Simulation summary

| compound | symmetry | case | method | remark | result |
|---|---|---|---|---|---|
| BaMo₄O₈(PO₄)₂ | I4̄2m | Ba-site K, in the growth that favours it most | r2SCAN with HSE06 band edges | further charges may be stable | ΔE_f(q = 0) with the Fermi energy at the VBM 0.46 eV; ΔE_f(q = -1) with the Fermi energy at the VBM 1.94 eV |
| CaCu₂Ge₂ | I4/mmm | - | r2SCAN + spin-orbit coupling | The undoped crystal's own electrons and holes change the coefficient by 10 μV/K or more up to 10²¹ per cm³ at 300 K, up to 10²¹ at 600 K and up to 10²¹ at 900 K, and the second set's often at heavier doping and lower temperature too. Those values hang on the overlap, and on giving electrons and holes the same relaxation time. r2SCAN can close a real gap | intrinsic σ/τ at 300 K 730 ×10¹⁸ per Ω m s; intrinsic σ/τ at 600 K 730 ×10¹⁸ per Ω m s; intrinsic σ/τ at 900 K 720 ×10¹⁸ per Ω m s |
| Ca₂Ag₅Zn₅ | Pmmm | - | r²SCAN | - | Drude plasma energy ħΩ_p 6.41 eV; √⟨v_F²⟩ 8.50 ×10⁵ m/s; interconnect figure of merit ρλ 11.0 ×10⁻¹⁶ Ω m²; smallest principal plasma frequency 5.60 eV; ω_p,max 7.24 eV; resistivity × MFP along the best axis 9.22 ×10⁻¹⁶ Ω m² |
| BiNpTe | P4/nmm | - | r2SCAN+rVV10 | - | magnetic moment 0.00 μB/atom |
| Mg5Rh2AgIn2 | P4/mbm | - | r²SCAN | - | cell volume per atom 18.8 Å3/atom |
| KNaZrCl6 | P-31c | - | r2SCAN+rVV10 | - | magnitude of e²qQ/h at the Na site 0.499 MHz; highest ν_NQR(Na) 0.249 MHz; EFG V_zz (Zr) -0.35 ×10²¹ V/m²; EFG asymmetry parameter η at the Zr site 0.00; magnitude of e²qQ/h at the Zr site 1.48 MHz; highest ν_NQR(Zr) 0.445 MHz |
| CaGa₂As₂ | P6₃/mmc | - | r²SCAN | - | low-frequency dielectric constant 17.9 |
| cubic MgO₂ | - | -1% biaxial strain in the (001) plane | r²SCAN | - | lowest Γ-point phonon frequency excluding acoustic modes (imaginary reported as negative) 225.0 cm^-1; Tr(κ_L)/3 at 300 K 41.06 W/(m K); average lattice thermal conductivity of the isotopically pure crystal at 300 K 43.62 W/(m K) |
| Nb₈Al | Fmmm | - | r²SCAN | - | ε″ (interband, 0.5 eV) 188; ε″ (interband, 0.75 eV) 114; ε″ (interband, 1 eV) 75; ε″ (interband, 1.25 eV) 51; ε″ (interband, 1.5 eV) 34; ε″ (interband, 2 eV) 21 |
| VMoF₆ | Fm3̄m | - | HSE06 | - | magnitude of the largest Mo magnetic moment within atomic spheres 1.74 Bohr magnetons; magnitude of the largest V magnetic moment within atomic spheres 1.53 Bohr magnetons |
| CdTiO₃ | R3c | - | r²SCAN | - | lowest Γ-point phonon frequency excluding acoustic modes (imaginary reported as negative) 99.10 cm^-1; one-third of the trace of the high-frequency dielectric tensor 5.676; long-wavelength refractive index n_∞ averaged over polarisation directions 2.382; birefringence Δn (n_e − n_o) -0.161 |
| SrMnAgP | P4/nmm | - | r²SCAN | - | Mn 3d PDOS per atom integrated over occupied states 5.7; centroid of the occupied Mn 3d PDOS (E_F = 0) -3.68 eV; Ag 4d PDOS per atom integrated over occupied states 9.9; centroid of the occupied Ag 4d PDOS (E_F = 0) -4.95 eV; P 3p PDOS per atom integrated over occupied states 4.5; centroid of the occupied P 3p PDOS (E_F = 0) -4.01 eV |